Simulation summary

formula & space group & method & unit cell volume (Z = 1) [Å³] \\
\hline
Hf2TiAl & P4/mmm & DFT-r2SCAN & 75.88 \\